Simulation summary

With r2SCAN+rVV10, we obtain for amorphous Al71Na29 oxide (remark: a learned potential made the glass) a minimum thermal conductivity at 300 K (Cahill-Pohl model) of 1.2 W m-1 K-1, a glass-limit thermal conductivity from Cahill's formula for T ≫ Θ_D of 1.5 W m-1 K-1, a longitudinal sound speed c_L of 6.97 km/s and a S-wave velocity of 3.86 km/s.
Calculations on amorphous Zn48In39Sn13 oxide with r2SCAN+rVV10 (remark: a learned potential made the glass) yield a minimum thermal conductivity at 300 K (Cahill-Pohl model) of 0.93 W m-1 K-1, a glass-limit thermal conductivity from Cahill's formula for T ≫ Θ_D of 1.0 W m-1 K-1, a longitudinal sound speed c_L of 5.13 km/s and a S-wave velocity of 2.52 km/s.
Calculations on amorphous Si74H26 at 2.272 g/cm³ with r2SCAN+rVV10 (remark: a learned potential made the glass) yield a minimum thermal conductivity at 300 K (Cahill-Pohl model) of 1.1 W m-1 K-1, a glass-limit thermal conductivity from Cahill's formula for T ≫ Θ_D of 1.4 W m-1 K-1, a longitudinal sound speed c_L of 7.32 km/s and a S-wave velocity of 4.09 km/s.
Calculations on amorphous C:H (19 at.% H, density 3.125 g/cm³) with r2SCAN+rVV10 (remark: a learned potential made the glass; the glass is under strong stress) yield a minimum thermal conductivity at 300 K (Cahill-Pohl model) of 1.9 W m-1 K-1, a glass-limit thermal conductivity from Cahill's formula for T ≫ Θ_D of 6.6 W m-1 K-1, a longitudinal sound speed c_L of 16.2 km/s and a S-wave velocity of 9.91 km/s.
With r2SCAN+rVV10, we obtain for amorphous HfSiAlYOx (Hf:Si:Al:Y = 45:34:11:10) (remark: a learned potential made the glass) a minimum thermal conductivity at 300 K (Cahill-Pohl model) of 0.95 W m-1 K-1, a glass-limit thermal conductivity from Cahill's formula for T ≫ Θ_D of 1.1 W m-1 K-1, a longitudinal sound speed c_L of 4.99 km/s and a S-wave velocity of 2.64 km/s.
With r2SCAN+rVV10, we obtain for amorphous ZrLaOx (Zr:La = 92:8) (remark: a learned potential made the glass) a minimum thermal conductivity at 300 K (Cahill-Pohl model) of 1.0 W m-1 K-1, a glass-limit thermal conductivity from Cahill's formula for T ≫ Θ_D of 1.2 W m-1 K-1, a longitudinal sound speed c_L of 5.87 km/s and a S-wave velocity of 3.02 km/s.
With r2SCAN+rVV10, we obtain for amorphous Ge27Sb18Te55 (remark: a learned potential made the glass; its conductivities tend to be high) a minimum thermal conductivity at 300 K (Cahill-Pohl model) of 0.26 W m-1 K-1, a glass-limit thermal conductivity from Cahill's formula for T ≫ Θ_D of 0.27 W m-1 K-1, a longitudinal sound speed c_L of 2.38 km/s and a S-wave velocity of 1.29 km/s.
With r2SCAN+rVV10, we obtain for amorphous hafnium silicon zirconium oxide (Hf0.81Si0.1Zr0.09O2) (remark: a learned potential made the glass) a minimum thermal conductivity at 300 K (Cahill-Pohl model) of 0.95 W m-1 K-1, a glass-limit thermal conductivity from Cahill's formula for T ≫ Θ_D of 1.1 W m-1 K-1, a longitudinal sound speed c_L of 4.94 km/s and a S-wave velocity of 2.58 km/s.